{"compound": "In₃P₂Sb", "space_group": "I4̄m2", "method": "PBEsol", "cell volume V [Å³]": 339.3, "number of formula units Z": 2}
{"compound": "In₆P₅N", "space_group": "C222", "method": "PBEsol", "cell volume V [Å³]": 562.3, "number of formula units Z": 2, "volume per atom [Å³]": 23.43}
{"compound": "NaNiO₃ (sodium nickel oxide)", "space_group": "P2/m", "method": "r²SCAN+U", "cell volume V [Å³]": 126.9, "number of atoms in the cell": 10, "volume per atom [Å³]": 12.69}
{"compound": "Cu₆CrO₈ (copper chromium oxide)", "space_group": "Fm3̄m", "method": "r²SCAN+U", "cell volume V [Å³]": 736.2, "number of atoms in the cell": 60}
{"compound": "HgPt(CN)2", "space_group": "Immm", "method": "r²SCAN+D4", "cell volume V [Å³]": 183.4, "number of formula units Z": 2}
{"compound": "V₃Mn₆AlSi₂ (vanadium manganese aluminum silicide)", "space_group": "Immm", "method": "r²SCAN", "cell volume V [Å³]": 320.4, "number of atoms in the cell": 24}
{"compound": "Rh₈Al intermetallic", "space_group": "I4/mmm", "method": "PET-OMAD-S (machine-learned potential)", "cell volume V (18 atoms) [Å³]": 242.9}
{"compound": "Ag₂Pd₂SnSb (silver palladium tin antimonide)", "space_group": "P4mm", "method": "HSE06", "cell volume V [Å³]": 113.1, "number of formula units Z": 1, "volume per atom [Å³]": 18.85}
{"compound": "SiGe7", "space_group": "P3m1", "method": "GFN1-xTB (tight binding)", "cell volume V (8 atoms) [Å³]": 192.2}
{"compound": "LaScAl₂O₆ (lanthanum scandium aluminum oxide)", "space_group": "I4̄2m", "method": "PBEsol", "cell volume V [Å³]": 202.1, "number of formula units Z": 2}
{"compound": "Cs₂CuCl₄ (cesium copper chloride)", "space_group": "Pnma", "method": "HSE06+D3", "cell volume V [Å³]": 884.8, "number of formula units Z": 4}
{"compound": "Y₆C₃SeS₂", "space_group": "C2/m", "method": "vdW-DF3-opt1", "cell volume V (Z = 2) [Å³]": 453.0}
{"compound": "YCuP2S6", "space_group": "P-31c", "method": "rev-vdW-DF2", "cell volume V [Å³]": 425.4, "number of atoms in the cell": 20}
{"compound": "Cs₂Ni₂C₆O₁₅", "space_group": "R3̄c", "method": "r²SCAN+U", "cell volume V (hexagonal axes, Z = 6) [Å³]": 2158, "volume per atom [Å³]": 14.39}
{"compound": "Sr2ZrTiO6", "space_group": "P4/m", "method": "rigid-ion Morse (force field)", "cell volume V [Å³]": 131.5, "number of formula units Z": 1}
{"compound": "RbKPb₂P₂ (rubidium potassium lead phosphide)", "space_group": "P3m1", "method": "r²SCAN", "cell volume V (6 atoms) [Å³]": 194.6}
{"compound": "ZrIrRhIn intermetallic", "space_group": "I4̄m2", "method": "MACE-MPA-0 (machine-learned potential)", "cell volume V (Z = 2) [Å³]": 138.4, "volume per atom [Å³]": 17.31}
{"compound": "WCrO₆ (tungsten chromium oxide)", "space_group": "P4/mbm", "method": "PET-OMAD-S (machine-learned potential)", "cell volume V [Å³]": 195.0, "number of atoms in the cell": 16}
{"compound": "L12 ScPt₃", "method": "MACE-MPA-0 (machine-learned potential)", "cell volume V (4 atoms) [Å³]": 65.00, "volume per atom [Å³]": 16.25}
{"compound": "CsTaO₃ (cesium tantalum oxide)", "space_group": "Pm3̄m", "method": "r²SCANh", "cell volume V [Å³]": 68.90, "number of formula units Z": 1}
{"compound": "Ni₂AgCuIn₂ intermetallic", "space_group": "P6̄m2", "method": "LDA", "cell volume V (6 atoms) [Å³]": 87.75}
{"compound": "Pd₃Ag₃Sn₂ intermetallic", "space_group": "P6̄m2", "method": "SevenNet-l3i5 (machine-learned potential)", "cell volume V [Å³]": 141.3, "number of formula units Z": 1}
{"compound": "Sr3NiCu2", "space_group": "C2/m", "method": "r²SCAN", "cell volume V [Å³]": 657.8, "number of formula units Z": 4}
{"compound": "Hg4Se3Te", "space_group": "Cm", "method": "Stillinger-Weber (force field)", "cell volume V [Å³]": 471.4, "number of formula units Z": 2}